DFT results

BEEF-vdW gives Fe2Co7Pd3 (Cm) (remark: another spin order may be lower) a net magnetic moment of 18.10 μB/formula unit.